First-principles data

[GGA-PBEsol] scheelite-type zirconium orthosilicate: unit cell volume (24 atoms) = 235.0 Å³, volume per atom = 9.791 Å³
[GGA-PBEsol] Cu3Bi2 (P-3m1, no. 164): unit cell volume (Z = 1) = 105.9 Å³, volume per atom = 21.19 Å³